Within HSE06, Tl incorporated on the Al site in amorphous Al2O3 (remark: this method missed its lab check; a learned potential made the glass) is found to have a standard deviation over sites of the vertical level above valence band (charge 0 to -1) of 0.42 eV, a standard deviation over sites of the vertical level above valence band (charge -1 to 0) of 0.32 eV, a standard deviation over sites of the vertical level above valence band (charge -1 to -2) of 0.38 eV and a standard deviation over sites of the vertical level above valence band (charge -2 to -1) of 0.43 eV.
Nb on Si's site in amorphous HfSiO4 was studied in HSE06 (remark: this method missed its lab check; a learned potential made the glass), where its standard deviation over sites of the vertical level above valence band (charge +1 to 0) equals 0.16 eV, its standard deviation over sites of the vertical level above valence band (charge 0 to +1) equals 0.28 eV and its standard deviation over sites of the vertical level above valence band (charge -1 to 0) equals 0.86 eV.
As on La's site in amorphous La2O3 was studied in HSE06 (remark: this method missed its lab check; a learned potential made the glass; often inside a band), where its standard deviation over sites of the vertical level above valence band (charge 0 to +1) equals 0.03 eV.
Within HSE06, Co incorporated on the Y site in amorphous Y2O3 (remark: this method missed its lab check; a learned potential made the glass) is found to have a standard deviation over sites of the vertical level above valence band (charge +1 to 0) of 0.28 eV, a standard deviation over sites of the vertical level above valence band (charge 0 to -1) of 0.31 eV, a standard deviation over sites of the vertical level above valence band (charge -1 to 0) of 0.24 eV and a standard deviation over sites of the vertical level above valence band (charge -2 to -1) of 0.17 eV.
Within HSE06, Cr incorporated on the Ti site in amorphous TiO2 (remark: this method missed its lab check; a learned potential made the glass) is found to have a standard deviation over sites of the vertical level above valence band (charge +1 to +2) of 0.15 eV, a standard deviation over sites of the vertical level above valence band (charge +1 to 0) of 0.32 eV, a standard deviation over sites of the vertical level above valence band (charge 0 to +1) of 0.17 eV, a standard deviation over sites of the vertical level above valence band (charge 0 to -1) of 0.43 eV and a standard deviation over sites of the vertical level above valence band (charge -1 to 0) of 0.21 eV.
Within HSE06, Cl on O's site in amorphous HfAl2O5 (remark: this method missed its lab check; a learned potential made the glass; only 2 of 6 sites gave a value) is found to have a standard deviation over sites of the vertical level above valence band (charge 0 to +1) of 0.64 eV, a standard deviation over sites of the vertical level above valence band (charge 0 to -1) of 0.28 eV and a standard deviation over sites of the vertical level above valence band (charge -1 to 0) of 0.42 eV.
H incorporated on the O site in amorphous Al2SiO5 was studied in HSE06 (remark: this method missed its lab check; a learned potential made the glass; HSE06 spreads holes too much in silica; only 3 of 6 sites gave a value; often inside a band), where its standard deviation over sites of the vertical level above valence band (charge 0 to -1) equals 0.31 eV.
Holes trapped by the film itself in amorphous As2Se3 was studied in HSE06 (remark: this method missed its lab check; a learned potential made the glass; often inside a band), where its standard deviation over sites of the vertical level above valence band (charge +1 to +2) equals 0.14 eV.
Within HSE06, Li at an interstitial site in amorphous SiO2 (remark: this method missed its lab check; a learned potential made the glass; HSE06 spreads holes too much in silica) is found to have a standard deviation over sites of the vertical level above valence band (charge 0 to +1) of 0.41 eV.
Within HSE06, Ti at an interstitial site in amorphous HfO2 (remark: this method missed its lab check; a learned potential made the glass) is found to have a standard deviation over sites of the vertical level above valence band (charge +4 to +3) of 0.21 eV, a standard deviation over sites of the vertical level above valence band (charge +3 to +4) of 0.35 eV, a standard deviation over sites of the vertical level above valence band (charge +3 to +2) of 0.23 eV, a standard deviation over sites of the vertical level above valence band (charge +2 to +3) of 0.25 eV and a standard deviation over sites of the vertical level above valence band (charge +1 to +2) of 0.40 eV.
Within HSE06, Au incorporated on the Al site in amorphous Al3NO3 (remark: this method missed its lab check in oxides; a learned potential made the glass; only 3 of 6 sites gave a value) is found to have a standard deviation over sites of the vertical level above valence band (charge +1 to 0) of 0.25 eV.
Within HSE06, interstitial Cu in amorphous La2Hf2O7 (remark: this method missed its lab check; a learned potential made the glass) is found to have a standard deviation over sites of the vertical level above valence band (charge +3 to +2) of 0.50 eV, a standard deviation over sites of the vertical level above valence band (charge +2 to +1) of 0.50 eV, a standard deviation over sites of the vertical level above valence band (charge +1 to +2) of 0.44 eV, a standard deviation over sites of the vertical level above valence band (charge 0 to +1) of 0.42 eV, a standard deviation over sites of the vertical level above valence band (charge 0 to -1) of 0.22 eV and a standard deviation over sites of the vertical level above valence band (charge -1 to 0) of 0.38 eV.
Se on N's site in amorphous Si2N2O was studied in HSE06 (remark: this method missed its lab check in oxides; a learned potential made the glass; only 3 of 6 sites gave a value), where its standard deviation over sites of the vertical level above valence band (charge +2 to +1) equals 1.34 eV and its standard deviation over sites of the vertical level above valence band (charge 0 to +1) equals 0.59 eV.
Within HSE06, Mn on Zr's site in amorphous Zr2Al2O7 (remark: this method missed its lab check; a learned potential made the glass) is found to have a standard deviation over sites of the vertical level above valence band (charge 0 to -1) of 0.29 eV, a standard deviation over sites of the vertical level above valence band (charge -1 to -2) of 0.27 eV and a standard deviation over sites of the vertical level above valence band (charge -2 to -1) of 0.29 eV.
Within HSE06, Te incorporated on the Ga site in amorphous Ga2O3 (remark: this method missed its lab check; a learned potential made the glass; often inside a band) is found to have a standard deviation over sites of the vertical level above valence band (charge +1 to +2) of 0.17 eV.
Fe incorporated on the Si site in amorphous Si4N2O5 was studied in HSE06 (remark: this method missed its lab check in oxides; a learned potential made the glass; HSE06 spreads holes too much in silica; only 2 of 6 sites gave a value), where its standard deviation over sites of the vertical level above valence band (charge +1 to 0) equals 0.29 eV and its standard deviation over sites of the vertical level above valence band (charge -1 to 0) equals 0.24 eV.
Interstitial H in amorphous SrTiO3 was studied in HSE06 (remark: this method missed its lab check; a learned potential made the glass; only 3 of 6 sites gave a value), where its standard deviation over sites of the vertical level above valence band (charge 0 to +1) equals 0.25 eV.
An O vacancy defect in amorphous GeO2 was studied in HSE06 (remark: this method missed its lab check; a learned potential made the glass), where its standard deviation over sites of the vertical level above valence band (charge +1 to 0) equals 0.58 eV, its standard deviation over sites of the vertical level above valence band (charge -1 to 0) equals 0.65 eV and its standard deviation over sites of the vertical level above valence band (charge -2 to -1) equals 0.29 eV.